Computed values

| compound | space group | theory | result | experimental value |
|---|---|---|---|---|
| magnetite (Fe3O4) | Fd-3m, cubic | LDA | local spin moment on Fe 3.03 μ_B | ordered moment = 3.82 μB (single crystal, for Fe, 298 K, A (tetrahedral) site, 1.2% Ti, room temperature uncertain) |
| Heusler Fe2VSn | - | r2SCAN+D4 | local spin moment on Fe 2.17 μ_B; local spin moment on V 0.00 μ_B | - |
| andradite (Ca3Fe2Si3O12) | - | r2SCANh | local spin moment on Fe 4.07 μ_B | - |
| ε-FeSi | P213 | PBE0 | local spin moment on Fe 2.01 μ_B | - |